Calculated properties

At the Meep, on r2SCAN with the gap of HSE06 level, orthorhombic CsCdInS<sub>3</sub> (space group Cmcm) shows an extinction ratio of the wire grid at 193 nm of 26.7 dB and a wire-grid transmittance T at λ = 193 nm of 28 %. At the Meep, on r2SCAN+D4 level, As8Se3 (space group R-3m) shows an extinction ratio of the wire grid at 193 nm of 9.9 dB and a wire-grid transmittance T at λ = 193 nm of 28 %.